Calculated properties

PuLiRbTe$_{3}$ (space group No. 63)
functional: r2SCAN+rVV10
sizes of spin moments (with spin-orbit coupling, Pu): 4.29 μB

V$_{3}$SrO$_{7}$ (space group No. 62)
functional: r2SCAN+U
formation energy: -2.72 eV/atom

Ni3Zn2Al8 (space group Cmmm)
functional: r²SCAN
nearest neighbours (Ni–Al): 2.46 Å
nearest neighbours (Zn–Al): 2.50 Å

cubic strontium titanium trioxide
functional: r2SCANh
formation energy: -3.48 eV/atom
experiment: formation enthalpy -1670.7 kJ/mol, or -3.4631 eV/atom (cubic, 298 K)

MoZn6 (space group Fm-3m)
functional: AM05
volume: 15.6 Å³/atom

Mo$_{4}$TaTiSc$_{4}$C$_{10}$(10$\bar{1}$6) (space group No. 164)
functional: r²SCAN
surface energy: 1.67 J/m2

IrPa$_{2}$S$_{6}$ (space group No. 14)
functional: r²SCAN
site moments (Ir): 0.03 μB

SnAlAgS$_{4}$ (space group No. 5)
functional: HSE06
calculated smallest direct gap: 2.058 eV

CsSn2VBr8 (space group P-1)
functional: r2SCAN+U+rVV10
effective density of valence states at 300 K: 9e+19 per cm³
distance to the next valence band of its spin: 0.03 eV
distance to the valence top of the other spin: 0.05 eV

CeMnP$_{2}$O$_{8}$ (space group No. 164)
functional: r2SCAN+U shifted to the HSE06 gap
refractive index at 589 nm (across c): 2.07
refractive index at 589 nm (along c): 1.67

NiAgRbCl$_{6}$ (space group No. 149)
functional: HSE06
sizes of the largest moments within atomic spheres (Ni): 1.69 μB
sizes of the largest moments within atomic spheres (Ag): 0.63 μB
sizes of the largest moments within atomic spheres (Cl): 0.23 μB

ZnMgTi$_{2}$Lu$_{4}$N$_{2}$ (space group No. 139), constrained to the Sc$_{4}$Ti$_{2}$MgZnN$_{2}$ lattice
functional: HISS
calculated band gap: 0.00 eV

InP–In$_{0.625}$Al$_{0.375}$As$_{0.875}$P$_{0.125}$ heterointerface grown on InP(110)
functional: HSE06 + SOC
electron barrier from the first layer into the second: 0.115 eV
hole barrier from the first layer into the second: -0.234 eV
calculated first layer's gap: 1.384 eV
calculated second layer's gap: 1.266 eV

IrFeKO$_{6}$ (space group No. 5)
functional: r2SCAN+U
mean Bader basin volume (K): 20.7 Å³
mean Bader basin volume (Fe): 7.1 Å³
mean Bader basin volume (Ir): 10.5 Å³
mean Bader basin volume (O): 15.5 Å³

antifluorite dilithium oxide, O vacancy defect
functional: r2SCAN with HSE06 band edges
remark: further charges may be stable
emission width at 300 K (hole capture at charge 0): 0.68 eV

Li$_{3}$ClI$_{2}$ (space group No. 44), Te on the I site, site fraction 1/10
functional: r2SCAN+D3(BJ)-ATM
remark: doubtful: it includes the strain energy of another functional's geometry
substitution energy: 2.55 eV

Cu11V6O26 (space group P-1), at 600 K
functional: r²SCAN
frequency below which heat is carried in 100 nm grains (50%): 55 cm-1
frequency below which heat is carried in 100 nm grains (90%): 257 cm-1

GaN(10$\bar{1}$0) contacted by CuAl
functional: r²SCAN
interface energy: -0.53 J/m²

rhombohedral RbNdSe$_{2}$(0001)/rhombohedral MoS$_{2}$(0001) heterostructure
functional: r2SCAN+rVV10 with HSE06 band edges
remark: 4f levels left out
valence offset (film less substrate): 0.997 eV
conduction offset (film less substrate): 2.09 eV

Ba3Si2B6O16 (space group P-1), (121) surface, ending in O over O and SiB2O5, from the bulk band edges
functional: r²SCAN
surface electron affinity: 0.51 eV

RhNi$_{2}$Mg$_{3}$ (space group No. 164)
functional: r²SCAN
permittivity at 633 nm (ε1): -11
permittivity at 633 nm (ε2): 14

calcite-type ScBO3 (space group R-3c), interstitial Sc
functional: r2SCAN with HSE06 band edges
transition level above valence band (+3/+2): 4.34 eV
transition level below conduction band (+3/+2): 1.96 eV
transition level above valence band (0/-1): 5.57 eV
transition level below conduction band (0/-1): 0.73 eV

tetragonal lanthanum oxide fluoride
functional: r²SCAN
elastic constant (C11): 186 GPa
elastic constant (C12): 95.7 GPa
elastic constant (C13): 68.5 GPa
elastic constant (C33): 193 GPa
elastic constant (C44): 40.7 GPa
elastic constant (C66): 76.0 GPa

ordered Cd$_{0.5}$Zn$_{0.5}$Se (space group No. 160), Se self-interstitial, under the most favorable growth conditions for the defect
functional: r2SCAN+rVV10 with HSE06 band edges
formation energy with Fermi level in mid gap: 1.51 eV